First-principles data

Q: What does rev-vdW-DF2 give for ellisite (Tl<sub>3</sub>AsS<sub>3</sub>)?
A: The unit cell volume (hexagonal axes) is 565.7 Å³, the number of formula units Z is 3 and the volume per atom is 26.94 Å³.